Task: estimate the DFT-r2SCAN result for triclinic Li7Cd4Al2P7 (P1).
Answer: shear modulus of elasticity 43 GPa and modulus of elasticity in tension 103 GPa

Q: What does DFT-r2SCAN give for orthorhombic LiSrPt (Pnma)?
A: The calculated band gap is 0.00 eV.

Task: estimate the PW91 result for tetragonal TiTaRu2 (P4/mmm).
Answer: density of electronic states g(E) within roughly 0.2 eV on either side of the Fermi level 0.820 states/eV per atom and ⟨vF⟩ 2.951 10⁵ m/s

Task: estimate the revPBE result for the (11-20) facet of rhombohedral Si2CGe (R3m) (slab thickness = 7.0 Å).
Answer: vacuum work function 4.58 eV

Q: What does DFT-HSE06 give for tetragonal GaSn2I5 (I4/mcm)?
A: The calculated smallest valence-to-conduction band separation at the same k-point is 1.89 eV.

Task: estimate the r2SCAN+U result for triclinic Sr4Sn3VO12 (P1) (remark: the magnetic order is undecided).
Answer: maximum on-site magnetic moment 0.74 μ_B, μ_0M_s 0.05 T and E(lowest non-FM order) − E(FM) 0.0 meV per magnetic atom

Q: What does SCAN give for hexagonal ZrWC2 (P-6m2)?
A: The density of electronic states g(E) within roughly 0.2 eV on either side of the Fermi level is 0.152 states/eV per atom and the ⟨vF⟩ is 5.408 10⁵ m/s.

Task: estimate the DFT-r2SCAN result for D022 VNi3 (I4/mmm).
Answer: E_form -0.22 eV per atom